Calculated properties

Task: estimate the DFT-r2SCAN result for Ti3Cu4Ga4 (Immm).
Answer: E_hull 23 meV per atom, cohesive energy Ec 4.06 eV/atom, N(EF) 0.45 per eV per atom, unenhanced Sommerfeld coefficient γ 11.7 mJ/(mol K²) and D_calc 7.21 g/cm³

Task: estimate the DFT-r2SCAN result for Co2ZrP2 (I4/mmm).
Answer: E_hull 38 meV per atom, cohesive energy Ec 5.30 eV/atom, N(EF) 0.21 per eV per atom, unenhanced Sommerfeld coefficient γ 2.45 mJ/(mol K²) and D_calc 7.11 g/cm³